First-principles data

Q: What does MS-B86bl give for CoPd3Si8 [Pm-3m]?
A: The conventional cell volume is 179.4 Å³, the number of atoms in the cell is 12 and the volume per atom is 14.95 Å³.

Q: What does HSE06 give for InPbBi [Cm]?
A: The conventional cell volume is 369.2 Å³, the number of formula units Z is 4 and the volume per atom is 30.77 Å³.

Q: What does HSE06 give for chi-WCo3 (remark: doubtful)?
A: The conventional cell volume (Z = 2) is 92.38 Å³ and the volume per atom is 11.55 Å³.

Task: estimate the PBEsol result for VNbO4 [Cmmm].
Answer: conventional cell volume (Z = 2) 129.3 Å³ and volume per atom 10.77 Å³

Task: estimate the r2SCAN result for La6IrSn2 [P-62m].
Answer: conventional cell volume 286.2 Å³, number of formula units Z 1 and volume per atom 31.80 Å³

Task: estimate the r2SCAN result for ZrCuInGa [Pmmm].
Answer: conventional cell volume (4 atoms) 70.68 Å³

Q: What does r2SCAN give for Tb2Pd5Ge2 [P4/mmm]?
A: The conventional cell volume (9 atoms) is 159.5 Å³.

Task: estimate the PBEsol result for Mn3Si [Pm-3m].
Answer: conventional cell volume 44.30 Å³, number of atoms in the cell 4 and volume per atom 11.07 Å³

Q: What does r2SCAN give for K3PtH6 [Fm-3m]?
A: The conventional cell volume is 628.0 Å³ and the number of atoms in the cell is 40.

Q: What does PET-OMAD-S (machine-learned potential) give for Mg4Au3In [R-3m]?
A: The conventional cell volume (hexagonal axes, 24 atoms) is 438.5 Å³ and the volume per atom is 18.27 Å³.

Task: estimate the WC result for NaLuAs2O7 [C2].
Answer: conventional cell volume 310.6 Å³, number of formula units Z 2 and volume per atom 14.12 Å³

Q: What does r²SCAN+rVV10 give for Cs2MgCdBr6 [Fm-3m]?
A: The conventional cell volume is 1273 Å³ and the number of formula units Z is 4.